With r2SCAN meta-GGA, we obtain for Bi2SeO6 in Ccce a volume of the unit cell of 500.9 Å³, a number of atoms in the cell of 36 and a volume per atom of 13.91 Å³. With r2SCAN meta-GGA, we obtain for Ni3Sn2Sb in Cmcm a volume of the unit cell of 407.9 Å³ and a number of formula units Z of 4.